r2SCAN+rVV10 gives monoclinic CsCaPSe4 in P21/m an energy offset between the first and second valence bands of 0.06 eV.